Simulation summary

Hf3SeS5 in R3 was studied in r²SCAN+D3(BJ), where its hole conductivity effective mass (directional harmonic mean) equals 0.755 m₀.
orthorhombic GeS2 in Fdd2, #43 was studied in r²SCAN+rVV10, where its bulk-to-shear modulus ratio equals 1.57, its longitudinal sound velocity equals 3.76 km s⁻¹, its transverse acoustic velocity equals 2.20 km s⁻¹, its mean sound velocity vm equals 2.44 km s⁻¹, its characteristic Debye temperature Θ equals 248 K and its minimum phonon thermal conductivity equals 0.53 W m-1 K-1. Experimentally, GeS2 (amorphous) has a Debye temperature of 170 K (low-temperature limit).
C6H6CuN2O4 in C2/c, #15 was studied in r²SCAN+rVV10 shifted to the HSE06 gap, where its E_onset (direct absorption, α = 1/μm) equals 4.15 eV, its theoretical absorption onset energy minus bandgap equals 0.01 eV, its E_onset (direct absorption, α = 10/μm) equals 4.21 eV, its α_dir(589 nm) equals 0.00 per μm and its η_max of an ideal 0.5 μm thick solar cell (direct transitions only) equals 0.0 %.
Ga3 Ge2 Nb1 O14 Sr3 in P321, #150 was studied in DFT (r2SCAN), where its largest linear electro-optic coefficient equals 0.63 pm/V, its maximum n³r equals 3.87 pm/V and its highest n³r normalized by the relative permittivity in the field direction equals 0.32 pm/V.
Be1 Mo1 O4 in P3121, #152 was studied in DD-r²SCANH with spin-orbit coupling, where its DD-r2SCANH minimum direct gap minus fundamental gap equals 0.00 eV.
The neutral tungsten vacancy (next to 4 Mo, 4 Ni and 4 W) in Mo3 Ni2 W3 in P4mm, #99 (supercell of 32 atoms) was studied in DFT-PBEsol, where its electronic DOS in a window of about ±0.4 eV centered on the Fermi energy equals 0.901 states/eV per atom.
paramelaconite (Cu4O3) was studied in DFT (r2SCAN), where its percent expansion of the a axis for 1% volume expansion equals 0.49 and its percent change in lattice parameter c per 1% change in volume equals 0.02.
Within r²SCAN+rVV10, orthorhombic Te2SO7(110) with a cubic NiAl(110) overlayer is found to have a shortest nearest-neighbor distance across the interface of 1.80 angstrom and an interface dipole of -0.922 eV.